1. CaIn2S4 (calcium indium sulfide) (space group Cccm), antisite S on the In sublattice, at the defect's most favorable μ limit: r²SCAN with HSE06 band edges (remark: further charges may be stable) defect formation energy at mid-gap 1.39 eV
2. Pd6Ni3Fe (space group P2_1/m): r²SCAN site-resolved magnetic moment (Fe) 3.46 μ_B
3. Ca(100) (Fm-3m) grown on Re(0001) (P6_3/mmc): r²SCAN+rVV10 ideal work of separation (W_sep) 2.20 J m-2, shortest distance across the interface 2.83 angstrom, ΔΦ (film relative to the substrate) -2.22 eV
4. Zn4(C2O4)(PO4)2·2H2O (space group P2_1/c): r²SCAN+rVV10 hull distance 24 meV atom⁻¹, E_coh 4.73 eV atom⁻¹, mass density 3.72 g cm⁻³